Calculated properties

r²SCAN run on LiBaF4 (P-1) finished: nearest neighbours (Li–F) = 1.80 Å, nearest neighbours (Ba–F) = 2.64 Å
r²SCAN run on MoMn4Zn (F-43m) finished: nearest neighbours (Mn–Mn) = 2.37 Å, nearest neighbours (Mn–Zn) = 2.80 Å, nearest neighbours (Mo–Mn) = 2.81 Å
r²SCAN+rVV10 run on KNaGa2Br8 (R-3) finished: nearest neighbours (Ga–Br) = 2.33 Å, nearest neighbours (Na–Br) = 2.96 Å, nearest neighbours (K–Br) = 3.70 Å
r²SCAN run on Sc3HfNi2 (Pmc21) finished: nearest neighbours (Hf–Ni) = 2.49 Å, nearest neighbours (Sc–Ni) = 2.52 Å
r²SCAN run on CoRuSe4 (P21/c) finished: nearest neighbours (Se–Se) = 2.42 Å, nearest neighbours (Co–Se) = 2.44 Å, nearest neighbours (Ru–Se) = 2.48 Å
r²SCAN run on Pd3Cu6Au (P21/m) finished: nearest neighbours (Cu–Cu) = 2.54 Å, nearest neighbours (Pd–Cu) = 2.54 Å, nearest neighbours (Cu–Au) = 2.58 Å
r²SCAN+U run on Ti3NbO8 (C2/m) finished: nearest neighbours (Ti–O) = 1.93 Å, nearest neighbours (Nb–O) = 1.98 Å
r²SCAN run on LaCuIn2 (I4/mmm) finished: nearest neighbours (Cu–In) = 2.88 Å, nearest neighbours (La–Cu) = 2.99 Å, nearest neighbours (La–In) = 3.36 Å